CoGa5Ni4 in No. 123
functional: r2SCAN
mean Bader basin volume (Co): 11.9 Å³
mean Bader basin volume (Ni): 12.0 Å³
mean Bader basin volume (Ga): 11.8 Å³

Ag6Ba12Ca in No. 204
functional: r2SCAN
mean Bader basin volume (Ba): 43.4 Å³
mean Bader basin volume (Ca): 87.2 Å³
mean Bader basin volume (Ag): 45.1 Å³

AmCs3F8 in No. 139
functional: r2SCAN
mean Bader basin volume (Cs): 35.5 Å³
mean Bader basin volume (Am): 13.8 Å³
mean Bader basin volume (F): 15.6 Å³

AcFeN3 in C2/m
functional: r2SCAN
mean Bader basin volume (Fe): 15.5 Å³
mean Bader basin volume (Ac): 25.0 Å³
mean Bader basin volume (N): 14.9 Å³

AsCaPd in No. 194
functional: r2SCAN
mean Bader basin volume (Ca): 13.9 Å³
mean Bader basin volume (Pd): 23.9 Å³
mean Bader basin volume (As): 26.3 Å³

CaCoP in C2/m
functional: r2SCAN
mean Bader basin volume (Ca): 14.2 Å³
mean Bader basin volume (Co): 16.0 Å³
mean Bader basin volume (P): 24.8 Å³

half-Heusler HoNiSb
functional: r2SCAN
mean Bader basin volume (Ho): 16.2 Å³
mean Bader basin volume (Ni): 16.4 Å³
mean Bader basin volume (Sb): 29.5 Å³

ordered YMg0.2Zn0.8 in No. 123
functional: r2SCAN
mean Bader basin volume (Y): 18.7 Å³
mean Bader basin volume (Mg): 29.2 Å³
mean Bader basin volume (Zn): 28.4 Å³

Ba3O9TaTi2 in No. 164
functional: r2SCAN+U
mean Bader basin volume (Ba): 20.7 Å³
mean Bader basin volume (Ti): 7.4 Å³
mean Bader basin volume (Ta): 9.0 Å³
mean Bader basin volume (O): 12.5 Å³

Fr3TcO4 in Pmn21
functional: r2SCAN+rVV10
mean Bader basin volume (Fr): 42.4 Å³
mean Bader basin volume (Tc): 13.7 Å³
mean Bader basin volume (O): 19.3 Å³

VCr2Ge in Ama2
functional: r2SCAN
mean Bader basin volume (V): 10.5 Å³
mean Bader basin volume (Cr): 11.7 Å³
mean Bader basin volume (Ge): 16.6 Å³

Co3ErSi2 in No. 74
functional: r2SCAN
mean Bader basin volume (Er): 14.5 Å³
mean Bader basin volume (Co): 13.4 Å³
mean Bader basin volume (Si): 11.9 Å³

CsInO2 in No. 33
functional: r2SCAN
mean Bader basin volume (Cs): 33.6 Å³
mean Bader basin volume (In): 15.6 Å³
mean Bader basin volume (O): 18.2 Å³

RbLiRe2O8 in C2/m
functional: r2SCAN
mean Bader basin volume (Rb): 27.8 Å³
mean Bader basin volume (Li): 3.7 Å³
mean Bader basin volume (Re): 11.5 Å³
mean Bader basin volume (O): 18.9 Å³

C18H17N3OS in P-1
functional: r2SCAN+rVV10
mean Bader basin volume (C): 9.8 Å³
mean Bader basin volume (H): 6.5 Å³
mean Bader basin volume (O): 17.6 Å³
mean Bader basin volume (N): 14.2 Å³
mean Bader basin volume (S): 21.3 Å³

As3NiZr5 in No. 193
functional: r2SCAN
mean Bader basin volume (Zr): 15.1 Å³
mean Bader basin volume (Ni): 16.7 Å³
mean Bader basin volume (As): 23.7 Å³